Computed values

VW3 (space group Fm-3m) was studied in GGA-PBEsol, where its unit-cell volume equals 239.7 Å³ and its number of formula units Z equals 4.
Y₂O₂S (space group Amm2) was studied in r²SCAN, where its unit-cell volume (10 atoms) equals 177.1 Å³ and its volume per atom equals 17.71 Å³.
Within r2SCAN+U+rVV10, WICl₂ (space group Cmcm) is found to have a unit-cell volume of 497.8 Å³, a number of formula units Z of 4 and a volume per atom of 31.11 Å³.
Within r2SCAN+rVV10, CsNa₃Au (space group R3̄m) is found to have a unit-cell volume (hexagonal axes, Z = 6) of 1221 Å³ and a volume per atom of 40.70 Å³.
RbBe₂F₅ (space group C2) was studied in PET-OMAD-S (machine-learned potential), where its unit-cell volume equals 231.3 Å³, its number of formula units Z equals 2 and its volume per atom equals 14.46 Å³.
Within HSE, AlGa6As7 (space group R3m) is found to have a unit-cell volume (hexagonal axes) of 960.1 Å³ and a number of formula units Z of 3.
NiAu (space group P4/nmm) was studied in HISS (remark: doubtful: the cell isn't fully relaxed), where its unit-cell volume (4 atoms) equals 59.93 Å³.
Cu₆HfFeSb₄ (space group I4mm) was studied in MACE-MPA-0 (machine-learned potential), where its unit-cell volume (Z = 2) equals 422.5 Å³ and its volume per atom equals 17.60 Å³.
Within MACE-MPA-0 (machine-learned potential), VWTi₂C₄ (space group C2/m) is found to have a unit-cell volume (16 atoms) of 157.3 Å³.
Within rigid-ion Morse (force field), ordered Sn₀.₅Ge₀.₂₅Si₀.₂₅O₂ (space group Imm2) is found to have a unit-cell volume (24 atoms) of 250.8 Å³.
CaGeS2 (space group Pm) was studied in SCAN+rVV10, where its unit-cell volume (Z = 1) equals 88.73 Å³.
Fe₃AlF₁₂ (space group C2) was studied in r2SCAN+U, where its unit-cell volume (Z = 4) equals 1055 Å³ and its volume per atom equals 16.48 Å³.